| Crystal | Symmetry | Functional | Result |
|---|---|---|---|
| rhombohedral intermetallic BaMg2Au | R3m, #160 | PBEsol | lowest ω_opt(Γ) (< 0 if imaginary) 56.14 cm⁻¹; phonon contribution to the basal-plane electrical resistivity at 300 K 25.06 μΩ-cm; c-axis electron-phonon resistivity at 300 K 63.71 μΩ-cm; λ 0.510; electron mean free path (EMFP) at 300 K 5.648 nm |
| tetragonal TlYSe4 (thallium yttrium selenide) | P4/nbm, #125 | r2SCAN | rigidity modulus 22 GPa; modulus of elasticity 57 GPa |